Calculated properties

Compound & Space group & System & Theory & Remark & Result \\
\hline
CuNi2B2 & P4/mbm & - & r2SCAN & - & states at the Fermi level per eV per atom of its element (Ni 3d) 0.40; states at the Fermi level per eV per atom of its element (Cu 3d) 0.097; states at the Fermi level per eV per atom of its element (B 2p) 0.23 \\
C17H16O4 & P1 & - & r2SCAN+rVV10 & - & electron mass (at 2° from a) 2.3 m_e; electron mass (at 3° from the normal to the ac plane) 42 m_e \\
Pd2LaCaGe4 & Amm2 & - & r2SCAN & - & interband ε2 (3 eV) 11; interband ε2 (5 eV) 7.8 \\
CrAs2 & Pnnm & - & r2SCAN & - & bulk over shear modulus 1.41; longitudinal sound speed 5.45 km/s; transverse sound speed 3.30 km/s; mean sound speed 3.64 km/s; Debye temperature 416 K; minimum lattice thermal conductivity 0.98 W/(m K) \\
PdTeSe & P21/m & - & r2SCAN & - & states at Fermi level with spin-orbit coupling 0.41 per eV per atom \\
RbMgAuS2 & Cmme & - & r2SCAN & - & calculated band gap 2.62 eV \\
MgScRhPd & F-43m & (110) surface, 11.2 Å film & HISS & - & calculated band gap 0.00 eV \\
AlZnMg & Imma & - & AM05 & - & volume 17.3 Å³ per atom \\
Sc4HfZr & C2/c & - & r2SCAN & - & nearest neighbours (Sc–Hf) 3.04 Å; nearest neighbours (Sc–Zr) 3.05 Å; nearest neighbours (Sc–Sc) 3.18 Å \\
Rh2Sc5 & C2/c & - & r2SCAN & - & field gradient Vzz (Rh) 10.2 ×10²¹ V/m²; field gradient's asymmetry (Rh) 0.24 \\
Ti2Sc & Cmcm & - & r2SCAN & metallic, and in good metals electrons carry most of the heat & bulk over shear modulus 2.05; longitudinal sound speed 5.86 km/s; transverse sound speed 3.19 km/s; mean sound speed 3.56 km/s; Debye temperature 392 K; minimum lattice thermal conductivity 0.93 W/(m K) \\
SiCl2F3I & Cmce & - & r2SCAN+rVV10 & - & hole mass (harmonic mean over directions) 1.340 m_e \\